Calculations on C26H20B2Cl2N4O4 (space group P-1, #2) with r²SCAN+rVV10 yield a mean Bader basin volume (C) of 10.4 Å³, a mean Bader basin volume (H) of 5.4 Å³, a mean Bader basin volume (B) of 2.0 Å³, a mean Bader basin volume (O) of 18.9 Å³, a mean Bader basin volume (N) of 14.6 Å³ and a mean Bader basin volume (Cl) of 30.4 Å³.
With PBEsol, we obtain for GeSi5 (space group P3m1) a lowest optical phonon at the zone centre (negative if imaginary) of 83.49 cm⁻¹, a mean lattice thermal conductivity at 300 K of 59.33 W/(m K), a lattice thermal conductivity across the c axis at 300 K of 66.12 W/(m K) and a mean lattice thermal conductivity at 300 K with a single isotope of each element of 65.91 W/(m K).
Calculations on TlSrAlF6 (space group Imma, #74) with HSE06 yield a theoretical band gap of 6.46 eV.
Calculations on MgCu5Ge2 (space group P4/mmm, #123) with r2SCAN yield a resistivity times mean free path along worst axis of 14.7 ×10⁻¹⁶ Ω m².
Calculations on holes in CsBrO3 (space group R3m) with r²SCAN + spin-orbit coupling yield a Seebeck coefficient at 900 K (doping 1e+18 per cm³) of 819 μV/K, a Seebeck coefficient at 900 K (doping 1e+19 per cm³) of 621 μV/K, a Seebeck coefficient at 900 K (doping 1e+20 per cm³) of 424 μV/K and a Seebeck coefficient at 900 K (doping 1e+21 per cm³) of 234 μV/K.
Calculations on the (111) surface plane of Fe6Ge5 (space group C2/m, #12) with r2SCAN yield a surface energy of 1.12 J/m2.
Calculations on YbCuGa3 (space group C2/m) with r2SCAN yield a mean Bader charge (Yb) of 1.43 e, a mean Bader charge (Cu) of -0.63 e and a mean Bader charge (Ga) of -0.27 e.
Calculations on Nb2Ga3Ge (space group C2/m, #12) with r2SCAN yield a volume of 17.0 Å³/atom.